Sc3Ni6Ga2 (Im-3m) by r2SCAN meta-GGA → lightness (L*) 84, a* 4, b* coordinate in CIELAB colour space 3, C* 5
orthorhombic Ti4Sn2N (Pbam) by r2SCAN meta-GGA → lightness (L*) 76, a* 0.00, b* coordinate in CIELAB colour space 4, C* 4
NbCoNiGa (F-43m) by r2SCAN meta-GGA → lightness (L*) 74, a* 1, b* coordinate in CIELAB colour space -4, C* 4
rhombohedral HoInTe2 (R-3m) by r2SCAN+rVV10 → lightness (L*) 69, a* 1, b* coordinate in CIELAB colour space -9, C* 9
hexagonal ErPt2Sn (P6_3/mmc) by r2SCAN meta-GGA → lightness (L*) 72, a* 7, b* coordinate in CIELAB colour space 14, C* 15
rhombohedral AgAuBi6 (R-3) by r2SCAN+rVV10 → lightness (L*) 89, a* 0.00, b* coordinate in CIELAB colour space 1, C* 1
Ca2Zn4Ga3Al (P-4m2) by r2SCAN meta-GGA → lightness (L*) 79, a* -2, b* coordinate in CIELAB colour space 2, C* 3
Hf3Ga (Pm-3m) by r2SCAN meta-GGA → lightness (L*) 82, a* 1, b* coordinate in CIELAB colour space 7, C* 7
hexagonal MnGe (manganese monogermanide) (P6/mmm) by r2SCAN meta-GGA → lightness (L*) 77, a* -1, b* coordinate in CIELAB colour space 3, C* 3
tetragonal CrFe (P4/nmm) by r2SCAN meta-GGA → lightness (L*) 80, a* 2, b* coordinate in CIELAB colour space 0.00, C* 2
cubic PdCu3Ga8 (Pm-3m) by r2SCAN meta-GGA → lightness (L*) 84, a* 2, b* coordinate in CIELAB colour space -10, C* 10
TiW (P21/m) by r2SCAN meta-GGA → lightness (L*) 77, a* 1, b* coordinate in CIELAB colour space 1, C* 2
monoclinic Ba2MgAg2 (C2/m) by r2SCAN meta-GGA → lightness (L*) 82, a* 3, b* coordinate in CIELAB colour space 7, C* 8
tetragonal Nb2NiIr (P4/mmm) by r2SCAN meta-GGA → lightness (L*) 84, a* -1, b* coordinate in CIELAB colour space 3, C* 3
tetragonal Ag6AlSb (P4/mmm) by r2SCAN meta-GGA → lightness (L*) 84, a* 5, b* coordinate in CIELAB colour space 4, C* 6
orthorhombic Sb5Se (Imm2) by r2SCAN+rVV10 → lightness (L*) 92, a* 0.00, b* coordinate in CIELAB colour space 1, C* 1
orthorhombic Sr3Pd2Ga9 (Immm) by r2SCAN meta-GGA → lightness (L*) 81, a* 2, b* coordinate in CIELAB colour space 2, C* 3
Hf4GaSnN2 (P-6m2) by r2SCAN meta-GGA → lightness (L*) 78, a* -2, b* coordinate in CIELAB colour space -3, C* 3
cubic SrCaInSn (F-43m) by r2SCAN meta-GGA → lightness (L*) 80, a* 4, b* coordinate in CIELAB colour space 9, C* 10
rhombohedral Ti5Sn2N3 (R-3m) by r2SCAN meta-GGA → lightness (L*) 80, a* -3, b* coordinate in CIELAB colour space 6, C* 7
monoclinic Y6CuSe5 (C2/m) by r2SCAN meta-GGA → lightness (L*) 63, a* 5, b* coordinate in CIELAB colour space 17, C* 18
monoclinic Ba4Pd2Ag5 (P2/m) by r2SCAN meta-GGA → lightness (L*) 73, a* 0.00, b* coordinate in CIELAB colour space 2, C* 2
Sr2Au3 (Cmcm) by r2SCAN meta-GGA → lightness (L*) 73, a* 1, b* coordinate in CIELAB colour space 6, C* 6
tetragonal SrMg2IrGa (P4/mmm) by r2SCAN meta-GGA → lightness (L*) 69, a* -1, b* coordinate in CIELAB colour space -7, C* 7